DFT results

| compound | symmetry | functional | volume of the unit cell (16 atoms) [Å³] |
|---|---|---|---|
| NaFeO2 | P41212 | r²SCAN+U | 222.4 |
| chalcopyrite AgAlSe2 | I-42d | MACE-MPA-0 (machine-learned potential) | 406.3 |